DFT results

At the r²SCAN level, the Y-Ni-Al compound Y4NiAl12 [Im-3m] shows a volume of the conventional unit cell of 627.3 Å³ and a number of atoms in the cell of 34. At the PBE level, the Li-Pt-Ga compound Li7Pt2Ga [Imma] shows a volume of the conventional unit cell of 606.0 Å³ and a number of formula units Z of 4. At the EAM (force field) level, the Ni-Cu compound Ni3Cu7 [C2/m] shows a volume of the conventional unit cell (20 atoms) of 234.4 Å³. At the r²SCAN level, Ba2CmF8 [C2/m] shows a volume of the conventional unit cell of 345.2 Å³ and a number of atoms in the cell of 22. According to rigid-ion Morse (force field), magnesium metagermanate ilmenite has a volume of the conventional unit cell (hexagonal axes) of 297.8 Å³ and a number of atoms in the cell of 30. At the r2SCAN+rVV10 level, C11H9Cl2NO2 [P-1] shows a volume of the conventional unit cell (50 atoms) of 532.5 Å³. At the rigid-ion Morse (force field) level, Al4GeO8 [C2/m] shows a volume of the conventional unit cell (Z = 2) of 248.9 Å³. At the r²SCAN level, Ba2NiBiO6 (barium nickel bismuth oxide) [I4/mmm] shows a volume of the conventional unit cell (20 atoms) of 273.2 Å³. At the PET-MAD-S 1.6 (machine-learned potential) level, IrLiIn2 [Fm-3m] shows a volume of the conventional unit cell (Z = 4) of 271.6 Å³. According to r2SCAN+rVV10, LiCoN (lithium cobalt nitride) [P2_1/c] has a volume of the conventional unit cell of 122.2 Å³, a number of atoms in the cell of 12 and a volume per atom of 10.18 Å³. According to SevenNet-l3i5 (machine-learned potential), the Ru-Ni-Al compound Ru2NiAl3 [P-3m1] has a volume of the conventional unit cell of 78.36 Å³ and a number of formula units Z of 1. According to RPBE, the Ti-Al compound TiAl2 [I4/mmm] has a volume of the conventional unit cell (6 atoms) of 99.72 Å³. At the SevenNet-l3i5 (machine-learned potential) level, RbBSe3 [P2_1/c] shows a volume of the conventional unit cell of 583.5 Å³ and a number of atoms in the cell of 20. According to r²SCAN, Fe9Al3S16 (iron aluminum sulfide) [P-4m2] has a volume of the conventional unit cell of 503.4 Å³ and a number of formula units Z of 1. At the r²SCAN level, the Ba-Mg-In-Sn compound BaMgInSn2 [I-4m2] shows a volume of the conventional unit cell (10 atoms) of 303.4 Å³. According to r2SCAN+rVV10, CsAgMgTe2 [P21/c] has a volume of the conventional unit cell (40 atoms) of 1310 Å³ and a volume per atom of 32.76 Å³. At the PBE level, SrZnSi2O6 [I4/m] shows a volume of the conventional unit cell of 529.2 Å³ and a number of atoms in the cell of 40. At the HSE06+D3 level, thallium vanadium sulfide [I-43m] shows a volume of the conventional unit cell of 408.0 Å³ and a number of atoms in the cell of 16. At the r²SCAN level, CsNbS3 (cesium niobium sulfide) [Amm2] (remark: doubtful: it relaxed to a cell whose proportions differ from the given one's by over 8%) shows a volume of the conventional unit cell (Z = 2) of 303.0 Å³. According to r²SCAN, scandium orthotantalate [I-4m2] has a volume of the conventional unit cell (Z = 2) of 158.9 Å³. According to PBEsol, W2MoN3 (tungsten molybdenum nitride) [R3] has a volume of the conventional unit cell (hexagonal axes, 36 atoms) of 415.5 Å³. At the HSE06 level, the Zr-Pd-Li-Ag compound Zr2Pd2LiAg [Amm2] shows a volume of the conventional unit cell of 211.0 Å³, a number of atoms in the cell of 12 and a volume per atom of 17.58 Å³. At the HSE06 level, Al5PSb4 [I-4] shows a volume of the conventional unit cell of 545.5 Å³ and a number of formula units Z of 2. According to r²SCAN, ZrMoSiC3 [P3m1] has a volume of the conventional unit cell (12 atoms) of 158.1 Å³ and a volume per atom of 13.18 Å³.